Computed values

CaFeF5 (space group P21/c) / r2SCAN+U / K0 56 GPa
HfGe4SiN8 (space group R3m, rhombohedral) / PBEsol / lowest zone-center optical phonon frequency (negative if imaginary) 82.51 cm^-1 / average high-frequency dielectric constant 7.543 / orientation-averaged phonon thermal conductivity at 300 K 7.540 W/mK / phonon thermal conductivity perpendicular to the c-axis at 300 K 6.703 W/mK / c-axis lattice thermal conductivity at 300 K 9.213 W/mK / orientation-averaged phonon thermal conductivity at 300 K for isotopically pure material 7.662 W/mK
Au7Zn2Ga (space group C2/c, monoclinic) / r2SCAN / ΔHf -0.1 eV atom⁻¹
Hg3MoTe2F6 (space group C2/m) / r2SCAN+U+rVV10 / mean atomic volume 20 Å³/atom
Sc2Fe2In (space group C2/m, monoclinic) / r2SCAN / main component Vzz of the EFG tensor at In -1.42 ×10²¹ V/m² / indium electric field gradient (EFG) asymmetry parameter 0.67 / magnitude of CQ(In) 26.5 MHz / highest-frequency In NQR line 4.25 MHz
Sc3GaO (space group Pmmm, orthorhombic) / r2SCAN (remark: doubtful) / resistivity ρ at 300 K 32 micro-ohm cm
pyrochlore Lu2Sn2O7(110)/cubic PbSe(110) junction / r2SCAN+rVV10 with HSE06 band edges / barrier height for holes going from Lu2Sn2O7 to PbSe -2.69 eV
monoclinic Ga2S3 (space group Cc, monoclinic), +3.38% [001]/[010] shear strain / PET-MAD-S 1.6+D3(BJ) (machine-learned potential) / energy relative to the unstrained structure 2.067 meV atom⁻¹ / shear component of the stress tensor 0.914 GPa
IrPS (space group Pca21, orthorhombic) / r2SCAN / K0 201 GPa
InB4NAs4 (space group R3m, rhombohedral) / vdW-DF / electron effective mass 0.23 m_0
La3Pd7Ag2 (space group R-3m) / r2SCAN / ε″ (interband, 0.5 eV) 74 / ε″ (interband, 0.75 eV) 51 / ε″ (interband, 1 eV) 31 / ε″ (interband, 1.25 eV) 28 / ε″ (interband, 1.5 eV) 27 / ε″ (interband, 2 eV) 20
Mg3Pd2Cu (space group P4/mmm) / r2SCAN / magnitude of CQ(Cu) 0.378 MHz / highest-frequency Cu NQR line 0.189 MHz